Simulation summary

Zr5CN4 in P63/mmc / r2SCAN meta-GGA / cell volume V (Z = 2): 245.8 Å³
AlGaN2 in P3m1 / r²SCANh / volume of the conventional unit cell: 43.28 Å³ / number of formula units Z: 1
CaAgSb in Pnma / GGA-PBE / unit-cell volume (Z = 4): 304.1 Å³
Co3ScLu2C6 in C2 / r2SCAN meta-GGA / cell volume (Z = 2): 264.2 Å³ / volume per atom: 11.01 Å³
CsIn5S8 in C2/m / r²SCAN+rVV10 / unit cell volume (28 atoms): 672.0 Å³
ZnPd3Fe2 in Cmmm / r2SCAN meta-GGA / cell volume (Z = 2): 167.2 Å³
Sc4N2O3 in C2/m / PET-OMat-S+D3(BJ) (machine-learned potential) / cell volume V (Z = 2): 222.4 Å³ / volume per atom: 12.36 Å³
Mg2SiN4 in P-4 / r2SCAN meta-GGA / unit cell volume: 85.61 Å³ / number of atoms in the cell: 7
In2Se5 in Cc / HSE06+D3 / cell volume V: 804.3 Å³ / number of formula units Z: 4
HfZr4CN4 in R3m / MACE-MPA-0 (machine-learned potential) / unit cell volume (hexagonal axes): 368.3 Å³ / number of formula units Z: 3
SbTeSe in P-1 / DFT-LDA / unit cell volume: 167.1 Å³ / number of atoms in the cell: 6
cubic ZrPbO3 / GGA-PBE / volume of the unit cell (Z = 1): 73.23 Å³
Sb2OS2 in C2/m / rev-vdW-DF2 / unit cell volume: 436.6 Å³ / number of atoms in the cell: 20
Ir2Cu3 in C2/m / HSE06 hybrid DFT / unit cell volume (Z = 2): 130.2 Å³ / volume per atom: 13.02 Å³
rock-salt TiN in Fm-3m / BEEF-vdW / unit cell volume (Z = 4): 76.88 Å³ / volume per atom: 9.610 Å³
SnCoSc2Ge in C2/m / r2SCAN meta-GGA / unit-cell volume (20 atoms): 369.9 Å³ / volume per atom: 18.50 Å³
AuNiSn2 in P-31m / GGA-PBE / unit-cell volume: 251.2 Å³ / number of atoms in the cell: 12
Mo3V5 in Pmm2 / PET-OMat-S (machine-learned potential) / conventional cell volume: 114.2 Å³ / number of formula units Z: 1 / volume per atom: 14.28 Å³
Zn5LiNi in P4/mmm / r2SCAN meta-GGA / cell volume: 99.06 Å³ / number of atoms in the cell: 7 / volume per atom: 14.15 Å³
IrCo3Nb4 in I4/mmm / PET-MAD-S 1.6 (machine-learned potential) / unit cell volume (16 atoms): 230.8 Å³ / volume per atom: 14.42 Å³
AlPS4 in I222 / PBE+D3(BJ) / conventional cell volume: 283.0 Å³ / number of formula units Z: 2
Ga6PAs4Sb in P3m1 / GGA-PBEsol / unit cell volume (Z = 1): 277.8 Å³ / volume per atom: 23.15 Å³
NbLa3O7 in Cmcm / SevenNet-0+D3(BJ) (machine-learned potential) / unit cell volume (44 atoms): 655.5 Å³
RhBa6P2I3 in C2/m / r²SCAN+rVV10 / volume of the unit cell (24 atoms): 930.7 Å³
InPS4 in C2/m / r²SCAN+rVV10 / unit cell volume: 546.5 Å³ / number of formula units Z: 4
TaLaAsO in P4/nmm / HSE06 hybrid DFT / unit cell volume: 154.5 Å³ / number of atoms in the cell: 8
MnBr2 in P-3m1 / revTPSS (remark: it relaxed far from the starting structure) / conventional cell volume: 100.7 Å³ / number of formula units Z: 1
La2Zr2Cu2O in I4/mmm / r2SCAN meta-GGA / cell volume V: 289.7 Å³ / number of atoms in the cell: 14
Sn2Pd8S in Immm / r2SCAN meta-GGA / unit-cell volume (Z = 2): 353.5 Å³ / volume per atom: 16.07 Å³
monazite-type SrSeO4 / HSE06+D3 / unit-cell volume (Z = 4): 341.3 Å³ / volume per atom: 14.22 Å³
PdHfSb in Pnma / r2SCAN meta-GGA / unit cell volume (Z = 4): 232.0 Å³
Cd6SSeTe4 in P3m1 / Stillinger-Weber (force field) / unit cell volume (12 atoms): 375.0 Å³